{"compound": "La2OsI2", "space_group": "R-3m", "method": "vdW-DF3-opt2", "cell volume V (hexagonal axes, 15 atoms) [Å³]": 512.7, "volume per atom [Å³]": 34.18}
{"compound": "VO", "space_group": "R-3m", "method": "PBE", "cell volume V (hexagonal axes, Z = 3) [Å³]": 57.91}